r²SCAN+U predicts that CrMoO6 (Pm) has a unit cell volume (Z = 1) of 120.1 Å³.
r²SCAN+D3(BJ) gives CuMgO2 (P4/mmm) a unit cell volume (4 atoms) of 39.29 Å³ and a volume per atom of 9.822 Å³.
r2SCAN gives C8Re5W3 (P-6m2) a unit cell volume (16 atoms) of 161.9 Å³ and a volume per atom of 10.12 Å³.
r2SCAN predicts that D03 AlCu3 has a unit cell volume (Z = 4) of 193.3 Å³.
PBEsol predicts that VWZr (Imma) has a unit cell volume of 203.9 Å³ and a number of formula units Z of 4.
HSEsol predicts that Ge5SSe4 (C2/m) has a unit cell volume of 419.8 Å³, a number of formula units Z of 2 and a volume per atom of 20.99 Å³.
r²SCAN+U gives AgF6HNi (P-1) a unit cell volume of 110.4 Å³ and a number of atoms in the cell of 9.
PBEsol gives AuClI2Rb4 (P-1) a unit cell volume of 695.2 Å³ and a number of formula units Z of 2.
PBEsol gives CaCu2GeTe4 (I-42m) a unit cell volume (Z = 2) of 472.4 Å³.
r²SCAN+U gives Cr12O17S (C2) a unit cell volume of 604.2 Å³ and a number of atoms in the cell of 60.
PBEsol predicts that AuSn2Sb2 (Aea2) has a unit cell volume (Z = 4) of 507.7 Å³.
rev-vdW-DF2 predicts that I4NbORb (P-1) has a unit cell volume of 230.9 Å³, a number of formula units Z of 1 and a volume per atom of 32.98 Å³.
PBE gives Na4H(OH)3 (Pm) a unit cell volume of 154.8 Å³ and a number of formula units Z of 1.
r2SCAN gives Rh2Au (P-3m1) a unit cell volume of 45.00 Å³, a number of formula units Z of 1 and a volume per atom of 15.00 Å³.
HSE03 gives Al2Mn7 (P-3m1) (remark: doubtful) a unit cell volume of 149.5 Å³ and a number of atoms in the cell of 9.
PET-OMat-S (machine-learned potential) predicts that MoTi2C (Cmcm) has a unit cell volume of 210.8 Å³ and a number of formula units Z of 4.
r²SCAN+U gives Eu2NiO4 (I4/mmm) a unit cell volume of 172.6 Å³, a number of atoms in the cell of 14 and a volume per atom of 12.33 Å³.
PBEsol predicts that CaCdHgF6 (Imm2) has a unit cell volume of 243.1 Å³ and a number of formula units Z of 2.
r2SCAN gives AsS2Ta (R-3m) a unit cell volume (hexagonal axes, Z = 6) of 527.5 Å³.
HSEsol predicts that Ga4MnPt5 (P4/mmm) has a unit cell volume of 145.7 Å³, a number of formula units Z of 1 and a volume per atom of 14.57 Å³.
PBEsol predicts that PtSi2Zr2 (Immm) has a unit cell volume (Z = 2) of 166.1 Å³ and a volume per atom of 16.61 Å³.
r²SCAN+rVV10 gives AsHf2Te2 (R3m) a unit cell volume (hexagonal axes, Z = 3) of 395.6 Å³.
r²SCANh gives Al2Ge2O7 (C2/c) a unit cell volume (Z = 4) of 500.7 Å³.
r2SCAN gives Zr3Os2Hg2 (P4/mmm) a unit cell volume (14 atoms) of 273.1 Å³.